Computed values

Sr2ZrMoO6 [P21/c]; r2SCAN+U; elastic constant (C46) 0.6 GPa
C20H20Cl4I2N4 [P-1]; r2SCAN+rVV10; elastic constant (C24) 6.8 GPa; elastic constant (C25) 2.6 GPa; elastic constant (C26) 3.0 GPa; elastic constant (C34) 2.1 GPa; elastic constant (C35) -3.8 GPa; elastic constant (C36) 1.9 GPa
LaMnFeO5 [Pbam]; r2SCAN+U; elastic constant (C44) 63.9 GPa; elastic constant (C55) 68.2 GPa; elastic constant (C66) 75.8 GPa
Sc2AlB6 [Pbam]; r2SCAN meta-GGA; elastic constant (C44) 135 GPa; elastic constant (C55) 127 GPa; elastic constant (C66) 239 GPa
La4FeSn8 [Pmm2]; r2SCAN meta-GGA; elastic constant (C11) 112 GPa; elastic constant (C12) 35.1 GPa; elastic constant (C13) 39.4 GPa; elastic constant (C22) 104 GPa; elastic constant (C23) 39.2 GPa; elastic constant (C33) 66.8 GPa
CaTi2Ir3 [P4/mmm]; r2SCAN meta-GGA; elastic constant (C11) 280 GPa; elastic constant (C12) 72.7 GPa; elastic constant (C13) 102 GPa; elastic constant (C33) 278 GPa; elastic constant (C44) 63.5 GPa; elastic constant (C66) 75.1 GPa
P2Se2O9 [Cc]; r2SCAN meta-GGA; elastic constant (C11) 185 GPa; elastic constant (C12) 49.3 GPa; elastic constant (C13) 22.6 GPa; elastic constant (C22) 93.8 GPa; elastic constant (C23) 30.6 GPa; elastic constant (C33) 98.7 GPa
BiCu2VO6 [P-1]; r2SCAN meta-GGA; elastic constant (C45) -0.5 GPa; elastic constant (C46) 0.0 GPa; elastic constant (C56) -5.8 GPa
SrTiTeO6 [P312]; r2SCAN meta-GGA; elastic constant (C11) 232 GPa; elastic constant (C12) 114 GPa; elastic constant (C13) 55.0 GPa; elastic constant (C33) 111 GPa; elastic constant (C44) 41.5 GPa; elastic constant (C15) -18.4 GPa
Ba2VO(PO4)2 [C2/c]; r2SCAN+U; elastic constant (C46) -1.7 GPa
TaSnSb [Fddd]; r2SCAN meta-GGA; elastic constant (C44) 78.5 GPa; elastic constant (C55) 88.9 GPa; elastic constant (C66) 77.6 GPa
C12H7Br3O [P-1]; r2SCAN+rVV10; elastic constant (C45) -3.9 GPa; elastic constant (C46) -0.7 GPa; elastic constant (C56) -1.3 GPa
SrAg2AlSe4 [I222]; r2SCAN+rVV10; elastic constant (C44) 16.8 GPa; elastic constant (C55) 15.7 GPa; elastic constant (C66) 20.1 GPa
CuNiAuO4 [Imma]; r2SCAN+U; elastic constant (C44) 61.8 GPa; elastic constant (C55) 44.3 GPa; elastic constant (C66) 33.8 GPa
Sr2Mg2As3 [C2/m]; r2SCAN+rVV10; elastic constant (C46) -1.1 GPa
Zr4GeSi3 [Pm]; r2SCAN meta-GGA; elastic constant (C46) 2.8 GPa